First-principles data

When Ca₂GaAl₃ (R-3m) is calculated with r²SCAN, the L* is 79, the color coordinate a* is 7, the b* value is -2 and the chroma C* is 7.
We ran r²SCAN on SrRuIrSn₂ (P4/nmm) and found that its L* is 81, its color coordinate a* is 0.00, its b* value is 8 and its chroma C* is 8.
When AgInS2 (P3m1) is calculated with r2SCAN+rVV10, the L* is 53, the color coordinate a* is 1, the b* value is -5 and the chroma C* is 5.
When SrPtAuBi₂ (P2₁/m) is calculated with r2SCAN+rVV10, the L* is 74, the color coordinate a* is 3, the b* value is 0.00 and the chroma C* is 3.